First-principles data

BaRuV2O8 (P-3) / r2SCAN / largest sphere-integrated spin magnetisation: 1.08 μ_B
TiSn (P63/mmc), on the lattice of TiGe / r2SCAN (remark: without LO-TO splitting) / highest optical phonon frequency at Γ: 361 cm⁻¹
Ba2RhOF6 (Cc) / r2SCAN / vibrational free energy at 50 K: 46 meV atom⁻¹ / vibrational free energy at 100 K: 44 meV atom⁻¹ / vibrational free energy at 200 K: 29 meV atom⁻¹ / vibrational free energy at 298 K: 5 meV atom⁻¹ / vibrational free energy at 600 K: -108 meV atom⁻¹ / vibrational free energy at 1000 K: -316 meV atom⁻¹
KIn4 (I4/mmm) / r2SCAN / partial DOS of In 5s states at E_F per eV and In atom: 0.043 / partial DOS of In 5p states at E_F per eV and In atom: 0.25
BeZnSi2P4 (I-4), substitutional nickel on the beryllium site / the study of a defect in HSE06 (with r²SCAN's lattice and size correction) / HSE06 donor ionization energy: 1.92 eV / E_A − E_VBM of the defect (HSE06): 1.08 eV / distance of the deepest charge transition level from the closer band edge, calculated with HSE06: 0.88 eV
BaAg2TiSe3S (P1) / r²SCAN + spin-orbit coupling (remark: The undoped crystal's own electrons and holes change the coefficient by 10 μV/K or more up to 10¹⁸ per cm³ at 900 K, and the second set's often at heavier doping and lower temperature too. Those values hang on the gap, and on giving electrons and holes the same relaxation time. r2SCAN usually makes a gap too narrow. HSE06 gives these bands a gap of 1.33 eV) / intrinsic electrical conductivity divided by the relaxation time at 600 K: 0.0050 ×10¹⁸ per Ω m s / intrinsic electrical conductivity divided by the relaxation time at 900 K: 0.097 ×10¹⁸ per Ω m s
Ba3Pd2Au4 (C2/m) / r2SCAN / partial DOS of Ba 5d states at E_F per eV and Ba atom: 0.37 / partial DOS of Pd 4d states at E_F per eV and Pd atom: 0.19 / partial DOS of Au 5d states at E_F per eV and Au atom: 0.065
Bi3InSe3Te3 (R3m) / PET-MAD-S 1.6+D3(BJ) (machine-learned potential) / elastic constant C44: 7.92 GPa / Hill-averaged Poisson ratio: 0.394
Y2Pd5Ga5 (Pmmm) / r2SCAN / imaginary part of the interband dielectric function at 3 eV: 10 / imaginary part of the interband dielectric function at 5 eV: 7.4
Ba2BiRuO6 (Fm-3m) / r²SCAN + spin-orbit coupling / orbital magnetic moment of oxygen with spins along c: 0.003 μ_B / m_orb(O) for M ∥ a: 0.003 μ_B
chalcopyrite zinc silicon diphosphide (I-42d) / r²SCAN0 / elastic constant C33: 153 GPa / elastic constant C44: 79.6 GPa / elastic constant C66: 76.6 GPa
Hf2Se3 (Cc) / r2SCAN / average volume per atom: 22.6 Å3/atom
Mg2OSe (Pmmn), (001) surface, ending in MgSe over O, from the bulk band edges / r2SCAN / conduction band minimum below the vacuum level: 2.21 eV
CuFeF5 (P-1) / r²SCAN+U / mean Bader atomic volume of copper: 10.8 Å3 / mean Bader atomic volume of iron: 7.1 Å3 / mean Bader atomic volume of fluorine: 14.4 Å3
hexagonal WB2 (0001)/trigonal CaMg2Bi2 (0001) junction / r²SCAN+rVV10 (remark: this method failed a lab check: work of separation) / W_sep: 2.05 J/m2
AuIn2PuO8 (C2/m) / HSE06 / calculated smallest valence-to-conduction band separation at the same k-point: 2.06 eV
SrPd5Si3 (Cmcm) / HSE06 / calculated bandgap energy: 0.00 eV
scandium sesquiselenide (Fddd) / r²SCAN + spin-orbit coupling (remark: The undoped crystal's own electrons and holes change the coefficient by 10 μV/K or more up to 10¹⁸ per cm³ at 900 K, and the second set's often at heavier doping and lower temperature too. Those values hang on the gap, and on giving electrons and holes the same relaxation time. r2SCAN usually makes a gap too narrow. HSE06 gives these bands a gap of 1.30 eV) / intrinsic charge-carrier density (n_i, 600 K): 2.1e+16 per cm³ / intrinsic charge-carrier density (n_i, 900 K): 6.1e+17 per cm³
cubic scandium sesquioxide (Ia-3), magnesium–silicon defect pair (Mg_{Sc}–Si_{Sc}) / HSE06 (remark: shallow levels aren't counted) / upper limit of the stable charge-state range: 2 e / q_min (most negative stable charge): -2 e
Co-B-Zr glass (22 at.% B and 5 at.% Zr, balance Co) / r2SCAN (remark: a learned potential made the glass) / specific mass: 8.17 g/cm³
ScCo3Si7 (R-3c) / r2SCAN / imaginary part of the interband dielectric function at 0.5 eV: 9.4 / imaginary part of the interband dielectric function at 0.75 eV: 13 / imaginary part of the interband dielectric function at 1 eV: 25 / imaginary part of the interband dielectric function at 1.25 eV: 25 / imaginary part of the interband dielectric function at 1.5 eV: 19 / imaginary part of the interband dielectric function at 2 eV: 27
NiAl3SiN5 (Pbam) / r2SCAN / average volume per atom: 10.4 Å3/atom
AuInSe2 (P-1) / r²SCAN+rVV10 / ΔE_hull: 62 meV atom⁻¹ / cohesive energy per atom: 3.35 eV atom⁻¹ / volumetric mass density: 7.29 g/cm³ / E_form (SOC): -0.371 eV atom⁻¹
TlCrBrCl2 (P4/mmm) / HSE06 / maximum absolute local magnetic moment on Cr (atomic-sphere integration): 3.49 μ_B
CaPdUO6 (P-31c) / r2SCAN / first-neighbor distance r(Pd–O): 2.01 Å / first-neighbor distance r(U–O): 2.08 Å / first-neighbor distance r(Ca–O): 2.37 Å
CoSn3Te (P21) / r²SCAN+rVV10 / B: 64.0 GPa
TiMoN (P4/nmm) / HISS / lowest optical-branch frequency at the BZ center (negative for an imaginary mode): 152.8 cm⁻¹
amorphous Si52Al25B23 oxide / r²SCAN+rVV10 (remark: a learned potential made the glass) / gravimetric density: 2.281 g/cm³ / Young's modulus: 58.296 GPa / ⟨CN_cation⟩: 3.795 / mean bond length: 1.605 Å / formation energy: -2.898 eV atom⁻¹
CBr2Se4 (Pna21) / DD-RSH-CAM / calculated smallest valence-to-conduction band gap at the same k-point: 2.688 eV
NbNiP2 (Pnma) / r2SCAN / ε_1 at 633 nm: 5.5 / imaginary part of the relative permittivity at 633 nm: 18
MgAl5 (Amm2) / r2SCAN / Al 3p electron count per atom (filled states): 2.2 / band center ε_3p − E_F of occupied Al states: -4.19 eV
Ba4Pt3Zn (Pmm2) / r2SCAN / mean Bader atomic volume of barium: 29.3 Å3 / mean Bader atomic volume of platinum: 34.5 Å3 / mean Bader atomic volume of zinc: 27.8 Å3